First-principles data

Q: What does DFT (r2SCAN) give for Ag₂AlInSc₄ (space group R-3m)?
A: The cell volume V (hexagonal axes) is 494.9 Å³ and the number of atoms in the cell is 24.